Q: What does r2SCAN give for B2Cr2Ti (I4/mmm)?
A: The Re ε_r at 633 nm wavelength is 3.3 and the Im(ε) at 633 nm is 30.

Q: What does r2SCAN give for CaAg2Au4Al (R-3m)?
A: The Re ε_r at 633 nm wavelength is -20 and the Im(ε) at 633 nm is 18.